Simulation summary

vdW-DF3-opt1 gives TaNb2Mo in Immm a conventional cell volume of 135.9 Å³ and a number of formula units Z of 2.
r²SCAN predicts that TbFeB in P4/nmm has a unit cell volume of 95.76 Å³ and a number of atoms in the cell of 6.
rev-vdW-DF2 gives Mg2Hg2Te3I2 in I-4m2 a unit cell volume of 668.3 Å³ and a number of atoms in the cell of 18.
r2SCAN+rVV10 predicts that LiBiS2 in Pnnm has a unit cell volume (8 atoms) of 172.8 Å³.
r²SCAN predicts that CrCoNi2 in P4/mmm (remark: doubtful) has a unit cell volume (4 atoms) of 43.62 Å³ and a volume per atom of 10.90 Å³.
PBEsol predicts that Rb2PbZnF6 in Fm-3m has a unit cell volume (Z = 4) of 694.3 Å³.
PBEsol predicts that SrHgSi in P63/mmc has a cell volume V of 152.5 Å³, a number of atoms in the cell of 6 and a volume per atom of 25.42 Å³.
r²SCAN predicts that LiGaGe2 in C222_1 has a unit cell volume (16 atoms) of 314.2 Å³ and a volume per atom of 19.64 Å³.
r²SCAN predicts that NaAlS2 in R-3m has a cell volume (hexagonal axes, Z = 3) of 213.5 Å³ and a volume per atom of 17.79 Å³.
r²SCAN gives NiInO3 in R3 a unit cell volume (hexagonal axes) of 315.9 Å³ and a number of formula units Z of 6.
PBEsol predicts that KAsS2 in P-3m1 has a unit cell volume of 90.22 Å³ and a number of formula units Z of 1.
r²SCAN predicts that Rb3NaMg6Sn2O12 in C2/m has a volume of the unit cell of 580.8 Å³, a number of formula units Z of 2 and a volume per atom of 12.10 Å³.